When Cu2MgSe4Si (Pmn2_1, #31) is calculated with r²SCAN, the maximum eigenvalue of the hole effective-mass tensor is 2.883 m_e and the splitting between the top two valence bands at the VBM is 0.19 eV.